Computed values

crystal; symmetry; theory; result
hexagonal Ti6Al2P; P-62m, No. 189; r2SCAN; mean atomic volume 16.2 Å³/atom
(1 2 1) orthorhombic perovskite GdGaO3 surface; -; r2SCAN; surface ionization potential 6.50 eV